DFT results

Within HSE06, Sc$_3$Pb$_7$ (Cmmm) (with the lattice vectors of Gd$_3$Pb$_7$) is found to have a DOS within ~0.2 eV of E$_F$ of 0.505 states/eV per atom.

Mo$_2$RuAl (Immm) was studied in PBEsol, where its DOS within ~0.2 eV of E$_F$ equals 0.468 states/eV per atom, its mean Fermi velocity ⟨v$_F$⟩ equals 4.910 10⁵ m/s, its G$_{VRH}$ equals 129.0 GPa, its Hill Young's modulus E$_H$ equals 330.0 GPa, its ħω_p (directional average) equals 5.737 eV and its orientationally averaged ρλ figure of merit equals 9.889 10⁻¹⁶ Ω m².

VTaCTe$_2$ (P3m1) was studied in mBEEF, where its DOS within ~0.2 eV of E$_F$ equals 0.342 states/eV per atom.

Within r2SCAN, a (11-20) film of CsReCl6 (about 14 Å thick (on the ordered crystal's own axes)) is found to have a DOS within ~0.2 eV of E$_F$ of 0.482 states/eV per atom, a spin polarisation of the electronic states near the Fermi level of 100 % and a largest on-site spin moment of 1.424 μ_B.

Ta$_3$Pt$_5$ (Cmmm) was studied in LDA, where its DOS within ~0.2 eV of E$_F$ equals 0.685 states/eV per atom.

LaZnAl (P63mc) was studied in PBEsol, where its DOS within ~0.2 eV of E$_F$ equals 0.269 states/eV per atom.

V3Fe (Pm-3n) was studied in WC, where its DOS within ~0.2 eV of E$_F$ equals 0.790 states/eV per atom.

Sr$_2$PtO$_2$F$_2$ (I4/mmm) was studied in PBEsol, where its DOS within ~0.2 eV of E$_F$ equals 0.406 states/eV per atom.

GeSe (Cmcm) was studied in LDA, where its DOS within ~0.2 eV of E$_F$ equals 0.115 states/eV per atom.

Co2Mo2Si3Ge (P4mm) was studied in HSE06, where its DOS within ~0.2 eV of E$_F$ equals 0.499 states/eV per atom.

Within rev-vdW-DF2, 3R-TaSe2 (R3m) (+4.5% shear strain between [1-100] and [11-20]) is found to have a DOS within ~0.2 eV of E$_F$ of 0.806 states/eV per atom, a mean Fermi velocity ⟨v$_F$⟩ of 2.605 10⁵ m/s, a strain energy per atom of 7.693 meV per atom and a shearing stress (τ) of 2.398 GPa.

Within SCAN+rVV10, Heusler ScPd2Sn (Fm-3m) is found to have a DOS within ~0.2 eV of E$_F$ of 0.429 states/eV per atom and a mean Fermi velocity ⟨v$_F$⟩ of 5.508 10⁵ m/s.

PtAl$_4$Sn (P4/mmm) was studied in PBEsol, where its DOS within ~0.2 eV of E$_F$ equals 0.268 states/eV per atom.

Rb$_2$MoH$_4$Br$_2$ (I4/mmm) was studied in PBEsol+SOC, where its DOS within ~0.2 eV of E$_F$ equals 0.541 states/eV per atom, its largest on-site spin moment equals 1.741 μ_B and its maximum absolute site-resolved orbital moment m$_{orb}$ equals 0.396 μ_B.

Zr$_6$Cr (R-3) was studied in PBEsol, where its DOS within ~0.2 eV of E$_F$ equals 1.272 states/eV per atom.

Within MS-B86bl, Mo$_6$B$_3$C (Amm2) is found to have a DOS within ~0.2 eV of E$_F$ of 0.484 states/eV per atom.